r2SCAN run on Sc3Pt2In3 [P-62m] finished: width of the hyperbolic region = 0.00 eV, absorptive part ε2 of the interband dielectric function averaged from 800 to 2500 nm = 37
r2SCAN run on lanthanum platinum zinc silicide (LaPtZn₂Si) [Imm2, no. 44] finished: width of the hyperbolic region = 0.00 eV, absorptive part ε2 of the interband dielectric function averaged from 800 to 2500 nm = 31
r2SCAN run on NbZn2 [P63/mmc] finished: width of the hyperbolic region = 0.00 eV, absorptive part ε2 of the interband dielectric function averaged from 800 to 2500 nm = 46
r2SCAN run on Y3PdGa3 [C2/m] finished: width of the hyperbolic region = 0.00 eV, absorptive part ε2 of the interband dielectric function averaged from 800 to 2500 nm = 36
r2SCAN run on BaIn₆ intermetallic [Cmcm, no. 63] finished: width of the hyperbolic region = 0.00 eV, absorptive part ε2 of the interband dielectric function averaged from 800 to 2500 nm = 48
r2SCAN run on hcp Co [P63/mmc] finished: width of the hyperbolic region = 0.00 eV, absorptive part ε2 of the interband dielectric function averaged from 800 to 2500 nm = 26
r2SCAN run on Mg₈Pd₂In₃ intermetallic [Cmmm, no. 65] finished: width of the hyperbolic region = 0.00 eV, absorptive part ε2 of the interband dielectric function averaged from 800 to 2500 nm = 52
r2SCAN run on TiNiAu intermetallic [I4mm, no. 107] finished: width of the hyperbolic region = 0.10 eV, absorptive part ε2 of the interband dielectric function averaged from 800 to 2500 nm = 15
r2SCAN run on Nb3Pd2 [I4/mmm] finished: width of the hyperbolic region = 0.00 eV, absorptive part ε2 of the interband dielectric function averaged from 800 to 2500 nm = 49
r2SCAN run on YAu₂GaAl intermetallic [P4/nmm, no. 129] finished: width of the hyperbolic region = 0.00 eV, absorptive part ε2 of the interband dielectric function averaged from 800 to 2500 nm = 30
r2SCAN run on MgAuIn2 [Cmcm] finished: width of the hyperbolic region = 0.00 eV, absorptive part ε2 of the interband dielectric function averaged from 800 to 2500 nm = 46
r2SCAN run on perovskite calcium ruthenium trioxide finished: width of the hyperbolic region = 0.00 eV, absorptive part ε2 of the interband dielectric function averaged from 800 to 2500 nm = 5.1
r2SCAN run on Y₃Pd₅Cu₂ intermetallic [P4/mbm, no. 127] finished: width of the hyperbolic region = 0.00 eV, absorptive part ε2 of the interband dielectric function averaged from 800 to 2500 nm = 43
r2SCAN+rVV10 run on yttrium magnesium phosphide (Y₂MgP) [R3̄m, no. 166] finished: width of the hyperbolic region = 0.00 eV, absorptive part ε2 of the interband dielectric function averaged from 800 to 2500 nm = 27
r2SCAN run on Mg8Pt2Zn [Immm] finished: width of the hyperbolic region = 0.00 eV, absorptive part ε2 of the interband dielectric function averaged from 800 to 2500 nm = 50
r2SCAN run on FeCoRh2 [I-4m2] finished: width of the hyperbolic region = 0.00 eV, absorptive part ε2 of the interband dielectric function averaged from 800 to 2500 nm = 57
r2SCAN run on rhodium indium tin boride (Rh₆In₃Sn₂B₂) [P6̄2m, no. 189] finished: width of the hyperbolic region = 0.00 eV, absorptive part ε2 of the interband dielectric function averaged from 800 to 2500 nm = 38
r2SCAN run on NiZn6 [Cmcm] finished: width of the hyperbolic region = 0.00 eV, absorptive part ε2 of the interband dielectric function averaged from 800 to 2500 nm = 47
r2SCAN run on SrIn₂Ga intermetallic [P4/nmm, no. 129] finished: width of the hyperbolic region = 0.21 eV, absorptive part ε2 of the interband dielectric function averaged from 800 to 2500 nm = 22
r2SCAN run on SrAu₂GaSn intermetallic [P4/nmm, no. 129] finished: width of the hyperbolic region = 0.00 eV, absorptive part ε2 of the interband dielectric function averaged from 800 to 2500 nm = 35
r2SCAN run on ordered Ba₀.₅Ca₀.₅Cu [Amm2, no. 38] finished: width of the hyperbolic region = 0.00 eV, absorptive part ε2 of the interband dielectric function averaged from 800 to 2500 nm = 30
r2SCAN run on ordered Mg₀.₅Zn₀.₅In₇ [P4/mmm, no. 123] finished: width of the hyperbolic region = 0.00 eV, absorptive part ε2 of the interband dielectric function averaged from 800 to 2500 nm = 76
r2SCAN run on calcium magnesium platinum silicide (CaMgPt₂Si₂) [P3̄m1, no. 164] finished: width of the hyperbolic region = 0.73 eV, absorptive part ε2 of the interband dielectric function averaged from 800 to 2500 nm = 18
r2SCAN run on yttrium zinc silicide (Y₅ZnSi₂) [I4/mcm, no. 140] finished: width of the hyperbolic region = 0.00 eV, absorptive part ε2 of the interband dielectric function averaged from 800 to 2500 nm = 37